| Compound | Symmetry | System | Theory | S (300 K, doping 1e+18 cm⁻³) [μV/K] | S (300 K, doping 1e+19 cm⁻³) [μV/K] | S (300 K, doping 1e+20 cm⁻³) [μV/K] | S (300 K, doping 1e+21 cm⁻³) [μV/K] |
|---|---|---|---|---|---|---|---|
| rhombohedral LuHCl | R-3m | p-type carriers | HSE06 + SOC | -21 | -21 | -19 | 6 |